Calculations on the γ-silicon nitride(310) surface (Fd-3m) with r²SCAN yield a γ_surf of 3.06 J/m2. In experiments on Si3N4 (phase not stated), the mean surface energy is 1.8 J/m² (powder, clean, not oxidised).